First-principles data

PBEsol run on In2Pb (Fm-3m) finished: cell volume = 377.3 Å³, number of atoms in the cell = 12
r2SCAN run on ZrPd5Al4 (P4/mmm) finished: unit-cell volume = 149.6 Å³, number of atoms in the cell = 10, volume per atom = 14.96 Å³
r²SCAN+rVV10 run on NaTlCeCl6 (P-31c) finished: volume of the conventional unit cell (Z = 2) = 558.4 Å³
MACE-MPA-0 (machine-learned potential) run on Ta3NbAs6P2 (Cm) finished: unit-cell volume = 424.4 Å³, number of formula units Z = 2
PET-OMAD-S (machine-learned potential) run on K2Sb2STe2Se (P1) finished: volume of the unit cell = 274.5 Å³, number of atoms in the cell = 8
r2SCAN run on YIn2GaO6 (P-6m2) finished: unit cell volume = 131.1 Å³, number of formula units Z = 1
optB88-vdW run on YSc2InN4 (I4/mmm) finished: unit-cell volume (16 atoms) = 205.8 Å³
vdW-DF run on KH2PO3S (Cm) finished: cell volume (Z = 2) = 240.3 Å³, volume per atom = 15.02 Å³
r²SCAN+rVV10 run on Cd2STe (Amm2) finished: volume of the unit cell (8 atoms) = 207.9 Å³, volume per atom = 25.98 Å³
r2SCAN run on Ga2Si2S3O3 (P1) finished: unit cell volume = 162.1 Å³, number of atoms in the cell = 10
PET-OMat-S (machine-learned potential) run on Ca2RuRhGe2 (P-4m2) finished: volume of the conventional unit cell = 125.0 Å³, number of atoms in the cell = 6, volume per atom = 20.83 Å³
r2SCAN run on Li3AcAs2 (P-3m1) finished: unit cell volume = 123.3 Å³, number of atoms in the cell = 6